Simulation summary

beta-Cs2SO4, Li interstitial, at the allowed chemical potentials that minimize its formation energy by r2SCAN with HSE06 band edges (remark: further charges may be stable) => formation energy at the VBM for charge state +1 -2.52 eV, formation energy at the VBM for charge state 0 2.41 eV
brownmillerite Sr2In2O5 (Ima2), Sr vacancy, in the growth that favours it most by r2SCAN with HSE06 band edges (remark: further charges may be stable) => formation energy at the VBM for charge state -1 4.06 eV, formation energy at the VBM for charge state -2 4.64 eV
Ag2ZnIn2S5 (silver zinc indium sulfide) (Cm), H interstitial, at the allowed chemical potentials that minimize its formation energy by r2SCAN with HSE06 band edges => formation energy at the VBM for charge state +1 0.32 eV, formation energy at the VBM for charge state 0 1.54 eV, formation energy at the VBM for charge state -1 2.87 eV
Ca5Si2N6 (C2/m), La incorporated on the Ca sublattice, at (0, 0.19, 0), Wyckoff 4g, synthesis conditions most conducive to this defect by r2SCAN with HSE06 band edges (remark: further charges may be stable) => formation energy at the VBM for charge state +1 -1.93 eV
MgSnP2 (I-42d), Al on Sn's site, in the growth that favours it most by r2SCAN with HSE06 band edges => formation energy at the VBM for charge state +1 1.82 eV, formation energy at the VBM for charge state 0 1.54 eV, formation energy at the VBM for charge state -1 1.59 eV
CuHg2GaS4 (copper mercury gallium sulfide) (I-4), N incorporated on the S sublattice, at the allowed chemical potentials that minimize its formation energy by r2SCAN with HSE06 band edges => formation energy at the VBM for charge state +1 4.06 eV, formation energy at the VBM for charge state 0 3.86 eV, formation energy at the VBM for charge state -1 3.88 eV
MgBeSn2As4 (magnesium beryllium tin arsenide) (I-4), Sb incorporated on the Sn sublattice, 2b position, fractional coordinates 0, 0, 0.5, optimal growth conditions for forming the defect by r2SCAN+rVV10 with HSE06 band edges => formation energy at the VBM for charge state +1 0.07 eV, formation energy at the VBM for charge state 0 1.18 eV, formation energy at the VBM for charge state -1 2.87 eV
rhombohedral YOF, C incorporated on the O sublattice, at the allowed chemical potentials that minimize its formation energy by r2SCAN with HSE06 band edges (remark: further charges may be stable) => formation energy at the VBM for charge state +4 -7.98 eV, formation energy at the VBM for charge state +3 -5.15 eV, formation energy at the VBM for charge state +2 -2.66 eV, formation energy at the VBM for charge state 0 4.02 eV, formation energy at the VBM for charge state -1 7.59 eV